Task: estimate the DFT (PBEsol) result for LiTbNiSn (F-43m).
Answer: computed band gap 0.00 eV